First-principles data

| compound | symmetry | theory | result |
|---|---|---|---|
| NbSeS | P63mc | r2SCAN+rVV10 | cell volume V 125.4 Å³; number of atoms in the cell 6; volume per atom 20.90 Å³ |
| glaserite-type K3ScV2O8 | - | r2SCAN | conventional cell volume (Z = 1) 212.8 Å³; volume per atom 15.20 Å³ |
| KCuS2 (potassium copper sulfide) | Cmcm | PET-MAD-S 1.6 (machine-learned potential) | cell volume (Z = 4) 467.8 Å³ |
| CdZnS2 (cadmium zinc sulfide) | Cm | PBEsol | conventional cell volume 348.7 Å³; number of atoms in the cell 16 |
| KAg2CeCl8 (potassium silver cerium chloride) | P-1 | r2SCAN+rVV10 | conventional cell volume 327.7 Å³; number of formula units Z 1 |
| In2H2IBr3 | P3m1 | rVV10 | unit cell volume 184.3 Å³; number of formula units Z 1 |
| SrSn2Bi intermetallic | P4/mmm | PBEsol | volume of the conventional unit cell 114.9 Å³; number of atoms in the cell 4; volume per atom 28.72 Å³ |
| Ti2GaC (titanium gallium carbide) | R3m | PBEsol | cell volume V (hexagonal axes, 12 atoms) 160.3 Å³; volume per atom 13.36 Å³ |
| BaCaZnBiAs | Cmc21 | MACE-MPA-0+D3(BJ) (machine-learned potential) | volume of the conventional unit cell (Z = 4) 582.3 Å³; volume per atom 29.12 Å³ |
| TlScS2 | P63/mmc | r2SCAN | cell volume V 186.0 Å³; number of atoms in the cell 8 |
| TiO (titanium(II) oxide) | I4/mmm | r2SCAN+U | unit cell volume 42.44 Å³; number of atoms in the cell 4 |
| Cd2HfSnO6 | R3 | r2SCAN | volume of the conventional unit cell (hexagonal axes) 377.0 Å³; number of atoms in the cell 30 |
| Cu2Sn | Fd-3m | PBEsol | unit cell volume (Z = 8) 362.5 Å³ |
| Ba3Ga3Si2NbO14 | P321 | SevenNet-0 (machine-learned potential) | cell volume V (Z = 1) 340.8 Å³ |
| La2Si2O7 (lanthanum pyrosilicate) | C2/m | HSE06 | volume of the conventional unit cell 323.1 Å³; number of atoms in the cell 22 |
| Sn2CdSeTe2 | P3m1 | PET-OMat-S (machine-learned potential) | unit cell volume (6 atoms) 180.5 Å³ |
| Sn4S3Se | Amm2 | r2SCAN+rVV10 | cell volume V (16 atoms) 393.9 Å³ |
| ZnPbHg6S8 (zinc lead mercury sulfide) | Pm | PET-OMAD-S (machine-learned potential) | conventional cell volume 405.9 Å³; number of formula units Z 1 |
| Hf2CrN3 (hafnium chromium nitride) | I4/mmm | r2SCAN | unit cell volume 132.4 Å³; number of formula units Z 2 |
| ilmenite-type magnesium metastannate | R-3 | PET-MAD-S 1.6 (machine-learned potential) | conventional cell volume (hexagonal axes) 338.8 Å³; number of formula units Z 6; volume per atom 11.29 Å³ |
| L12 NbZn3 | - | PBE | conventional cell volume 60.86 Å³; number of atoms in the cell 4 |
| SrCd2Sb2 | P-3m1 | vdW-DF-cx | unit cell volume (5 atoms) 148.8 Å³ |
| Hg4TeSe3 | Pmn21 | r2SCAN+rVV10 | cell volume V 486.1 Å³; number of atoms in the cell 16 |
| AgMgGaTe3 | C222 | r2SCAN+rVV10 | unit cell volume (24 atoms) 749.3 Å³ |